Simulation summary

Calculations on CoTh2N3 in Immm, orthorhombic with r²SCAN yield a unit-cell volume (Z = 2) of 169.1 Å³.
Calculations on strontium stannate (SrSnO3) in Imma, orthorhombic with revPBE+D3 yield a unit cell volume of 279.3 Å³ and a number of formula units Z of 4.
With r2SCAN+rVV10, we obtain for HfTi5N6 in C2/m a conventional cell volume of 235.9 Å³ and a number of formula units Z of 2.
With SOGGA, we obtain for BaSr5SSe3Te2 in Cm, monoclinic a unit-cell volume of 766.0 Å³, a number of atoms in the cell of 24 and a volume per atom of 31.92 Å³.
Calculations on La4Ag2Au3 in C2/m, monoclinic with r²SCAN yield a unit cell volume (Z = 2) of 473.2 Å³.
With r²SCAN, we obtain for gallium arsenate (GaAsO4) in P2/c, monoclinic a conventional cell volume of 112.1 Å³ and a number of atoms in the cell of 12.
With r2SCAN+rVV10, we obtain for Ba11Te9F4 in R-3m a unit cell volume (hexagonal axes) of 2683 Å³ and a number of atoms in the cell of 72.
With PBE+D3(BJ), we obtain for Al3InSb2Bi2 in Fmm2, orthorhombic a unit cell volume of 856.2 Å³ and a number of atoms in the cell of 32.
Calculations on Li3Cr(PO4)2 in C2/m, monoclinic with r2SCAN+U yield a conventional cell volume of 265.4 Å³ and a number of formula units Z of 2.
With GGA-PBEsol, we obtain for Si5GeSb8 in Cc, monoclinic a unit cell volume of 1589 Å³ and a number of formula units Z of 4.
With LDA, we obtain for MgZn2-type Na2K a volume of the unit cell of 502.7 Å³, a number of formula units Z of 4 and a volume per atom of 41.90 Å³.
With GGA-PBEsol, we obtain for BaSrZr2O6 in Imm2, orthorhombic a cell volume of 283.5 Å³ and a number of formula units Z of 2.